Computed values

r²SCAN+rVV10 gives O9 Sr3 Zr2 (Cmc21, orthorhombic) a magnetic moment of 0.00 μ_B/atom. DFT (PBE) gives Y2Ge2O7 (yttrium digermanate) (C2/m, monoclinic) a magnetic moment of 0.00 μ_B/atom. DFT (r2SCAN) predicts that NbNi6Al (P63/mmc) has a magnetic moment of 0.00 μ_B/atom. DFT (r2SCAN) predicts that V2WOs2Si (P-3m1) has a magnetic moment of 0.00 μ_B/atom. DFT (r2SCAN) predicts that Ge1 Mn2 Ni2 Te1 (P-4m2, tetragonal) has a magnetic moment of 1.34 μ_B/atom. r²SCAN+rVV10 gives BaCdTe2 (I-42d) a magnetic moment of 0.00 μ_B/atom. DFT (r2SCAN) gives Be1 Ge1 Nb1 (P63/mmc, hexagonal) a magnetic moment of 0.00 μ_B/atom. DFT (r2SCAN) gives Cs2 F5 In1 (P4/mmm, tetragonal) a magnetic moment of 0.00 μ_B/atom. r²SCAN+U gives Na2 O5 V3 (Cm, monoclinic) a magnetic moment of 0.00 μ_B/atom. DFT (r2SCAN) predicts that Cd1 Mg2 Pb2 Pd5 (R3m, rhombohedral) has a magnetic moment of 0.00 μ_B/atom. DFT (r2SCAN) predicts that YbNiGa2 (Cmcm) has a magnetic moment of 0.00 μ_B/atom. DFT (r2SCAN) gives N3 S1 Sc4 (C2/m, monoclinic) a magnetic moment of 0.00 μ_B/atom. DFT (r2SCAN) gives Mn3GaN (manganese gallium nitride) (Pm-3m, cubic) a magnetic moment of 0.69 μ_B/atom. DFT (r2SCAN) predicts that CaNiZnSi (Cmcm) has a magnetic moment of 0.00 μ_B/atom. r²SCAN+U gives MgCr2O4 (Cmcm) a magnetic moment of 0.00 μ_B/atom. r²SCAN+rVV10 predicts that Ba2 K1 N1 Po1 (Pmc21, orthorhombic) has a magnetic moment of 0.00 μ_B/atom. DFT (r2SCAN) predicts that Na2YCo3O8 (R-3m) (remark: the magnetic order is undecided) has a magnetic moment of 0.14 μ_B/atom. r²SCAN+rVV10 predicts that Cl1 Ir1 Te1 (P63/mmc, hexagonal) has a magnetic moment of 0.00 μ_B/atom. r²SCAN+rVV10 gives B1 Cl1 Hf1 (P-3m1, trigonal) a magnetic moment of 0.00 μ_B/atom. DFT (PBE) gives Al1 Ca3 (Cmcm, orthorhombic) a magnetic moment of 0.00 μ_B/atom. DFT (r2SCAN) predicts that rock-salt SrTe (Fm-3m) has a magnetic moment of 0.00 μ_B/atom. r²SCAN+rVV10 predicts that β-palladium dichloride has a magnetic moment of 0.00 μ_B/atom. DFT (PBEsol) predicts that MoTcRh2 (I-4m2) has a magnetic moment of 0.00 μ_B/atom. DFT (r2SCAN) predicts that AlAs (aluminium arsenide) has a magnetic moment of 0.00 μ_B/atom. DFT (r2SCAN) predicts that Bi1 Pd1 (P63/mmc, hexagonal) has a magnetic moment of 0.00 μ_B/atom. optB86b-vdW gives Bi1 F4 Tl1 (I41/amd, tetragonal) a magnetic moment of 0.00 μ_B/atom. DFT (r2SCAN) gives B2 C1 Hf4 Sn2 (R-3m, rhombohedral) a magnetic moment of 0.00 μ_B/atom. r²SCAN+rVV10 predicts that TiSe3 (titanium triselenide) (P21/m, monoclinic) has a magnetic moment of 0.00 μ_B/atom. r²SCAN+rVV10 gives Rb3Al4SbBr12 (I23) a magnetic moment of 0.00 μ_B/atom. DFT (r2SCAN) gives Li5 Na7 O6 (C2, monoclinic) a magnetic moment of 0.00 μ_B/atom. DFT (r2SCAN) predicts that Cs1 Ge1 Li1 O4 Pb1 (Cmc21, orthorhombic) has a magnetic moment of 0.00 μ_B/atom. r²SCAN+rVV10 gives Br1 Gd2 O4 Sb1 (P4/mmm, tetragonal) a magnetic moment of 0.00 μ_B/atom.